Computed values

triclinic Sr2As6O11 (No. 1), electrons as charge carriers by HSE06 + spin-orbit coupling → thermoelectric power at 900 K and a carrier density of 1e+18 cm⁻³ -729 μV/K, thermoelectric power at 900 K and a carrier density of 1e+19 cm⁻³ -531 μV/K, thermoelectric power at 900 K and a carrier density of 1e+20 cm⁻³ -332 μV/K, thermoelectric power at 900 K and a carrier density of 1e+21 cm⁻³ -132 μV/K
tetragonal Ba4SnF10 (No. 87), electrons as charge carriers by HSE06 + spin-orbit coupling → thermoelectric power at 900 K and a carrier density of 1e+18 cm⁻³ -738 μV/K, thermoelectric power at 900 K and a carrier density of 1e+19 cm⁻³ -539 μV/K, thermoelectric power at 900 K and a carrier density of 1e+20 cm⁻³ -341 μV/K, thermoelectric power at 900 K and a carrier density of 1e+21 cm⁻³ -142 μV/K
orthorhombic BaThBr6 (No. 51), free holes by r2SCAN + spin-orbit coupling → thermoelectric power at 900 K and a carrier density of 1e+18 cm⁻³ 769 μV/K, thermoelectric power at 900 K and a carrier density of 1e+19 cm⁻³ 571 μV/K, thermoelectric power at 900 K and a carrier density of 1e+20 cm⁻³ 374 μV/K, thermoelectric power at 900 K and a carrier density of 1e+21 cm⁻³ 183 μV/K
Bi2Ge3O9 (P63/m), holes by HSE06 + spin-orbit coupling → thermoelectric power at 900 K and a carrier density of 1e+18 cm⁻³ 698 μV/K, thermoelectric power at 900 K and a carrier density of 1e+19 cm⁻³ 500 μV/K, thermoelectric power at 900 K and a carrier density of 1e+20 cm⁻³ 304 μV/K, thermoelectric power at 900 K and a carrier density of 1e+21 cm⁻³ 126 μV/K
ZnSnSbAs (R3m), holes by HSE06 + spin-orbit coupling → thermoelectric power at 900 K and a carrier density of 1e+18 cm⁻³ -71 μV/K, thermoelectric power at 900 K and a carrier density of 1e+19 cm⁻³ 91 μV/K, thermoelectric power at 900 K and a carrier density of 1e+20 cm⁻³ 175 μV/K
In2Se3 (P-3m1), electrons by HSE06 + spin-orbit coupling → thermoelectric power at 900 K and a carrier density of 1e+18 cm⁻³ -201 μV/K, thermoelectric power at 900 K and a carrier density of 1e+19 cm⁻³ -291 μV/K, thermoelectric power at 900 K and a carrier density of 1e+20 cm⁻³ -181 μV/K
beta-silylpotassium, free holes by HSE06 + spin-orbit coupling → thermoelectric power at 900 K and a carrier density of 1e+18 cm⁻³ 746 μV/K, thermoelectric power at 900 K and a carrier density of 1e+19 cm⁻³ 547 μV/K, thermoelectric power at 900 K and a carrier density of 1e+20 cm⁻³ 349 μV/K, thermoelectric power at 900 K and a carrier density of 1e+21 cm⁻³ 149 μV/K
orthorhombic BaAu2SnS4 (No. 23), electrons as charge carriers by r2SCAN + spin-orbit coupling (remark: The undoped crystal's own electrons and holes change the coefficient by 10 μV/K or more up to 10¹⁸ per cm³ at 900 K, and the second set's often at heavier doping and lower temperature too. Those values hang on the gap, and on giving electrons and holes the same relaxation time. r2SCAN usually makes a gap too narrow. HSE06 gives these bands a gap of 1.46 eV) → thermoelectric power at 900 K and a carrier density of 1e+18 cm⁻³ -529 μV/K, thermoelectric power at 900 K and a carrier density of 1e+19 cm⁻³ -348 μV/K, thermoelectric power at 900 K and a carrier density of 1e+20 cm⁻³ -175 μV/K, thermoelectric power at 900 K and a carrier density of 1e+21 cm⁻³ -79 μV/K
orthorhombic potassium manganate(VII) (No. 62), free holes by r2SCAN + spin-orbit coupling (remark: The holes are so heavy that they may hop rather than move in bands, which the calculation assumes) → thermoelectric power at 900 K and a carrier density of 1e+18 cm⁻³ 866 μV/K, thermoelectric power at 900 K and a carrier density of 1e+19 cm⁻³ 668 μV/K, thermoelectric power at 900 K and a carrier density of 1e+20 cm⁻³ 470 μV/K, thermoelectric power at 900 K and a carrier density of 1e+21 cm⁻³ 273 μV/K
cubic Hg3S2F2 (No. 199), free holes by r2SCAN + spin-orbit coupling → thermoelectric power at 900 K and a carrier density of 1e+18 cm⁻³ 839 μV/K, thermoelectric power at 900 K and a carrier density of 1e+19 cm⁻³ 641 μV/K, thermoelectric power at 900 K and a carrier density of 1e+20 cm⁻³ 442 μV/K, thermoelectric power at 900 K and a carrier density of 1e+21 cm⁻³ 243 μV/K
tetragonal AgHg2GaS4 (No. 121), free holes by r2SCAN + spin-orbit coupling (remark: The undoped crystal's own electrons and holes change the coefficient by 10 μV/K or more up to 10¹⁸ per cm³ at 600 K and up to 10¹⁹ at 900 K, and the second set's often at heavier doping and lower temperature too. Those values, of which some even have their sign reversed, hang on the gap, and on giving electrons and holes the same relaxation time. r2SCAN usually makes a gap too narrow. HSE06 gives these bands a gap of 1.20 eV) → thermoelectric power at 900 K and a carrier density of 1e+18 cm⁻³ -194 μV/K, thermoelectric power at 900 K and a carrier density of 1e+19 cm⁻³ 255 μV/K, thermoelectric power at 900 K and a carrier density of 1e+20 cm⁻³ 371 μV/K, thermoelectric power at 900 K and a carrier density of 1e+21 cm⁻³ 190 μV/K
orthorhombic CuTaO3 (No. 62), free holes by r2SCAN + spin-orbit coupling (remark: The undoped crystal's own electrons and holes change the coefficient by 10 μV/K or more up to 10¹⁸ per cm³ at 600 K and up to 10²⁰ at 900 K, and the second set's often at heavier doping and lower temperature too. Those values, of which some even have their sign reversed, hang on the gap, and on giving electrons and holes the same relaxation time. r2SCAN usually makes a gap too narrow. HSE06 gives these bands a gap of 2.03 eV; The holes are so heavy that they may hop rather than move in bands, which the calculation assumes) → thermoelectric power at 900 K and a carrier density of 1e+18 cm⁻³ -545 μV/K, thermoelectric power at 900 K and a carrier density of 1e+19 cm⁻³ -409 μV/K, thermoelectric power at 900 K and a carrier density of 1e+20 cm⁻³ 407 μV/K, thermoelectric power at 900 K and a carrier density of 1e+21 cm⁻³ 285 μV/K
monoclinic Li2SeO4·H2O (No. 4), free holes by r2SCAN + spin-orbit coupling (remark: The holes are so heavy that they may hop rather than move in bands, which the calculation assumes) → thermoelectric power at 900 K and a carrier density of 1e+18 cm⁻³ 914 μV/K, thermoelectric power at 900 K and a carrier density of 1e+19 cm⁻³ 716 μV/K, thermoelectric power at 900 K and a carrier density of 1e+20 cm⁻³ 518 μV/K, thermoelectric power at 900 K and a carrier density of 1e+21 cm⁻³ 320 μV/K
orthorhombic silver(I) phosphate (No. 31), free holes by r2SCAN + spin-orbit coupling (remark: The undoped crystal's own electrons and holes change the coefficient by 10 μV/K or more up to 10¹⁹ per cm³ at 600 K and up to 10²⁰ at 900 K, and the second set's often at heavier doping and lower temperature too. Those values, of which some even have their sign reversed, hang on the gap, and on giving electrons and holes the same relaxation time. r2SCAN usually makes a gap too narrow. HSE06 gives these bands a gap of 1.85 eV) → thermoelectric power at 900 K and a carrier density of 1e+18 cm⁻³ -318 μV/K, thermoelectric power at 900 K and a carrier density of 1e+19 cm⁻³ -131 μV/K, thermoelectric power at 900 K and a carrier density of 1e+20 cm⁻³ 418 μV/K, thermoelectric power at 900 K and a carrier density of 1e+21 cm⁻³ 253 μV/K
orthorhombic Na3Ca2TaO6 (No. 70), electrons as charge carriers by r2SCAN + spin-orbit coupling → thermoelectric power at 900 K and a carrier density of 1e+18 cm⁻³ -739 μV/K, thermoelectric power at 900 K and a carrier density of 1e+19 cm⁻³ -541 μV/K, thermoelectric power at 900 K and a carrier density of 1e+20 cm⁻³ -344 μV/K, thermoelectric power at 900 K and a carrier density of 1e+21 cm⁻³ -160 μV/K
CdIn2SnAs4 (I-42m), electrons by HSE06 + spin-orbit coupling → thermoelectric power at 900 K and a carrier density of 1e+18 cm⁻³ -159 μV/K, thermoelectric power at 900 K and a carrier density of 1e+19 cm⁻³ -97 μV/K
orthorhombic Ca2GaAlO5 (No. 46), electrons as charge carriers by r2SCAN + spin-orbit coupling → thermoelectric power at 900 K and a carrier density of 1e+18 cm⁻³ -538 μV/K, thermoelectric power at 900 K and a carrier density of 1e+19 cm⁻³ -342 μV/K, thermoelectric power at 900 K and a carrier density of 1e+20 cm⁻³ -160 μV/K
AgCuHgGeS4 (I-4), holes by HSE06 + spin-orbit coupling → thermoelectric power at 900 K and a carrier density of 1e+18 cm⁻³ 706 μV/K, thermoelectric power at 900 K and a carrier density of 1e+19 cm⁻³ 552 μV/K, thermoelectric power at 900 K and a carrier density of 1e+20 cm⁻³ 356 μV/K, thermoelectric power at 900 K and a carrier density of 1e+21 cm⁻³ 173 μV/K
monoclinic gallium orthoniobate (No. 12), electrons as charge carriers by HSE06 + spin-orbit coupling → thermoelectric power at 900 K and a carrier density of 1e+18 cm⁻³ -775 μV/K, thermoelectric power at 900 K and a carrier density of 1e+19 cm⁻³ -576 μV/K, thermoelectric power at 900 K and a carrier density of 1e+20 cm⁻³ -379 μV/K, thermoelectric power at 900 K and a carrier density of 1e+21 cm⁻³ -187 μV/K
La2GeWO8 (I-4), electrons by HSE06 + spin-orbit coupling → thermoelectric power at 900 K and a carrier density of 1e+18 cm⁻³ -761 μV/K, thermoelectric power at 900 K and a carrier density of 1e+19 cm⁻³ -563 μV/K, thermoelectric power at 900 K and a carrier density of 1e+20 cm⁻³ -364 μV/K, thermoelectric power at 900 K and a carrier density of 1e+21 cm⁻³ -169 μV/K
hexagonal tungsten monocarbide (No. 187), electrons as charge carriers by HSE06 + spin-orbit coupling → thermoelectric power at 900 K and a carrier density of 1e+18 cm⁻³ 14 μV/K, thermoelectric power at 900 K and a carrier density of 1e+19 cm⁻³ 14 μV/K, thermoelectric power at 900 K and a carrier density of 1e+20 cm⁻³ 12 μV/K, thermoelectric power at 900 K and a carrier density of 1e+21 cm⁻³ 0 μV/K
cotunnite hafnium dioxide (No. 62), free holes by HSE06 + spin-orbit coupling → thermoelectric power at 900 K and a carrier density of 1e+18 cm⁻³ 822 μV/K, thermoelectric power at 900 K and a carrier density of 1e+19 cm⁻³ 624 μV/K, thermoelectric power at 900 K and a carrier density of 1e+20 cm⁻³ 426 μV/K, thermoelectric power at 900 K and a carrier density of 1e+21 cm⁻³ 236 μV/K
monoclinic diindium tritelluride (No. 9), free holes by r2SCAN + spin-orbit coupling (remark: The undoped crystal's own electrons and holes change the coefficient by 10 μV/K or more up to 10¹⁸ per cm³ at 900 K, and the second set's often at heavier doping and lower temperature too. Those values hang on the gap, and on giving electrons and holes the same relaxation time. r2SCAN usually makes a gap too narrow. HSE06 gives these bands a gap of 1.03 eV) → thermoelectric power at 900 K and a carrier density of 1e+18 cm⁻³ 329 μV/K, thermoelectric power at 900 K and a carrier density of 1e+19 cm⁻³ 405 μV/K, thermoelectric power at 900 K and a carrier density of 1e+20 cm⁻³ 226 μV/K, thermoelectric power at 900 K and a carrier density of 1e+21 cm⁻³ 87 μV/K
trigonal SrGe4O9 (No. 150), free holes by r2SCAN + spin-orbit coupling (remark: The holes are so heavy that they may hop rather than move in bands, which the calculation assumes) → thermoelectric power at 900 K and a carrier density of 1e+18 cm⁻³ 858 μV/K, thermoelectric power at 900 K and a carrier density of 1e+19 cm⁻³ 659 μV/K, thermoelectric power at 900 K and a carrier density of 1e+20 cm⁻³ 461 μV/K, thermoelectric power at 900 K and a carrier density of 1e+21 cm⁻³ 261 μV/K